First-principles data

crystal, symmetry, method, remark, result
BaPtAuBiSb, P21/m, r2SCAN+rVV10, -, energy above hull 2 meV/atom; cohesive energy 4.25 eV/atom; states at Fermi level 0.30 per eV per atom; unenhanced Sommerfeld coefficient 3.60 mJ/(mol K²); density 10.99 g/cm³; formation energy with spin-orbit coupling -0.725 eV/atom
Sc5Ru3 intermetallic, P4/mmm, DFT-r2SCAN, -, energy above hull 1 meV/atom; cohesive energy 5.42 eV/atom; states at Fermi level 0.47 per eV per atom; unenhanced Sommerfeld coefficient 8.80 mJ/(mol K²); density 5.80 g/cm³
Nb2PtZn3 intermetallic, P63/mmc, DFT-r2SCAN, -, energy above hull 41 meV/atom; cohesive energy 4.20 eV/atom; states at Fermi level 0.63 per eV per atom; unenhanced Sommerfeld coefficient 8.94 mJ/(mol K²); density 10.61 g/cm³; formation energy with spin-orbit coupling -0.371 eV/atom
Sr3Au4Bi4 intermetallic, Immm, r2SCAN+rVV10, -, energy above hull 70 meV/atom; cohesive energy 3.46 eV/atom; states at Fermi level 0.25 per eV per atom; unenhanced Sommerfeld coefficient 6.5 mJ/(mol K²); density 9.81 g/cm³; formation energy with spin-orbit coupling -0.592 eV/atom
nickel platinum silicide (Ni3PtSi4), P21/m, DFT-r2SCAN, -, energy above hull 6 meV/atom; cohesive energy 5.32 eV/atom; states at Fermi level 0.27 per eV per atom; unenhanced Sommerfeld coefficient 5.12 mJ/(mol K²); density 7.89 g/cm³; formation energy with spin-orbit coupling -0.522 eV/atom
lanthanum iridium silicide (LaIrSi2), Cmcm, DFT-r2SCAN, -, energy above hull 0.0 meV/atom; cohesive energy 6.11 eV/atom; states at Fermi level 0.46 per eV per atom; unenhanced Sommerfeld coefficient 4.32 mJ/(mol K²); density 8.26 g/cm³; formation energy with spin-orbit coupling -1.008 eV/atom
Pd2CuAg, P4/mmm, DFT-r2SCAN, -, energy above hull 15 meV/atom; cohesive energy 3.83 eV/atom; states at Fermi level 0.45 per eV per atom; unenhanced Sommerfeld coefficient 4.24 mJ/(mol K²); density 10.9 g/cm³
Cu2Au2Sn intermetallic, P4/mbm, DFT-r2SCAN, -, energy above hull 99 meV/atom; cohesive energy 3.56 eV/atom; states at Fermi level 0.29 per eV per atom; unenhanced Sommerfeld coefficient 3.45 mJ/(mol K²); density 12.69 g/cm³; formation energy with spin-orbit coupling 0.013 eV/atom
Mg4ZnIn4 intermetallic, I4/mmm, DFT-r2SCAN, -, energy above hull 71 meV/atom; cohesive energy 2.05 eV/atom; states at Fermi level 0.39 per eV per atom; unenhanced Sommerfeld coefficient 8.37 mJ/(mol K²); density 5.19 g/cm³
LaRhAl intermetallic, Pnma, DFT-r2SCAN, -, energy above hull 6 meV/atom; cohesive energy 5.18 eV/atom; states at Fermi level 0.60 per eV per atom; unenhanced Sommerfeld coefficient 4.26 mJ/(mol K²); density 7.08 g/cm³
VCr2 intermetallic, Cmcm, DFT-r2SCAN, -, energy above hull 27 meV/atom; cohesive energy 3.85 eV/atom; states at Fermi level 0.68 per eV per atom; unenhanced Sommerfeld coefficient 4.83 mJ/(mol K²); density 6.70 g/cm³
NdAgPb intermetallic, P63mc, DFT-r2SCAN, 4f levels left out, energy above hull 0.0 meV/atom; states at Fermi level 0.13 per eV per atom; unenhanced Sommerfeld coefficient 0.93 mJ/(mol K²); density 9.67 g/cm³; formation energy with spin-orbit coupling -0.579 eV/atom
copper titanium sulfide (Cu3Ti3S8), R-3m, DFT-r2SCAN, -, energy above hull 10 meV/atom; cohesive energy 4.60 eV/atom; states at Fermi level 0.37 per eV per atom; unenhanced Sommerfeld coefficient 12.0 mJ/(mol K²); density 3.97 g/cm³
Mn6Rh5Au intermetallic, Immm, DFT-r2SCAN, -, energy above hull 8 meV/atom; cohesive energy 4.58 eV/atom; states at Fermi level 0.46 per eV per atom; unenhanced Sommerfeld coefficient 13.1 mJ/(mol K²); density 10 g/cm³; formation energy with spin-orbit coupling -0.420 eV/atom
Ba3Ni4Ga2 intermetallic, C2/m, DFT-r2SCAN, -, energy above hull 69 meV/atom; cohesive energy 3.59 eV/atom; states at Fermi level 0.64 per eV per atom; unenhanced Sommerfeld coefficient 13.50 mJ/(mol K²); density 6.21 g/cm³
lanthanum platinum antimonide (La5PtSb2), Pbam, r2SCAN+rVV10, -, energy above hull 6 meV/atom; cohesive energy 5.24 eV/atom; states at Fermi level 0.70 per eV per atom; unenhanced Sommerfeld coefficient 13.28 mJ/(mol K²); density 7.45 g/cm³; formation energy with spin-orbit coupling -1.132 eV/atom
CaAu4Zn2Sn, R-3m, DFT-r2SCAN, -, energy above hull 93 meV/atom; cohesive energy 3.10 eV/atom; states at Fermi level 0.39 per eV per atom; unenhanced Sommerfeld coefficient 7.28 mJ/(mol K²); density 11.01 g/cm³; formation energy with spin-orbit coupling -0.349 eV/atom
cerium nickel silicide (Ce3Ni4Si4), Immm, DFT-r2SCAN, -, energy above hull 0.0 meV/atom; cohesive energy 5.25 eV/atom; states at Fermi level 0.91 per eV per atom; unenhanced Sommerfeld coefficient 23.5 mJ/(mol K²); density 6.75 g/cm³
La2ScIr3Ge4, P-4m2, DFT-r2SCAN, -, energy above hull 86 meV/atom; cohesive energy 5.75 eV/atom; states at Fermi level 0.57 per eV per atom; unenhanced Sommerfeld coefficient 13.4 mJ/(mol K²); density 10 g/cm³; formation energy with spin-orbit coupling -0.865 eV/atom
Y4BiAs2Te, P2/m, r2SCAN+rVV10, -, energy above hull 15 meV/atom; cohesive energy 5.20 eV/atom; states at Fermi level 0.26 per eV per atom; unenhanced Sommerfeld coefficient 4.88 mJ/(mol K²); density 6.45 g/cm³; formation energy with spin-orbit coupling -1.622 eV/atom
YPdCuSn intermetallic, F-43m, DFT-r2SCAN, -, energy above hull 105 meV/atom; cohesive energy 4.48 eV/atom; states at Fermi level 0.32 per eV per atom; unenhanced Sommerfeld coefficient 3.00 mJ/(mol K²); density 8.40 g/cm³; formation energy with spin-orbit coupling -0.633 eV/atom
lithium protactinium uranium sulfide (Li3Pa2US6), C2/m, DFT-r2SCAN, -, energy above hull 56 meV/atom; cohesive energy 5.10 eV/atom; states at Fermi level 0.49 per eV per atom; unenhanced Sommerfeld coefficient 14.0 mJ/(mol K²); density 6.12 g/cm³; formation energy with spin-orbit coupling -1.702 eV/atom
Sc2SbO2, I4/mmm, DFT-r2SCAN, -, energy above hull 61 meV/atom; cohesive energy 6.07 eV/atom; states at Fermi level 0.11 per eV per atom; unenhanced Sommerfeld coefficient 1.35 mJ/(mol K²); density 4.89 g/cm³; formation energy with spin-orbit coupling -2.810 eV/atom
yttrium tungsten carbide (Y2W2C3), C2/m, DFT-r2SCAN, -, energy above hull 0.0 meV/atom; cohesive energy 7.14 eV/atom; states at Fermi level 0.21 per eV per atom; unenhanced Sommerfeld coefficient 3.43 mJ/(mol K²); density 9.34 g/cm³; formation energy with spin-orbit coupling -0.417 eV/atom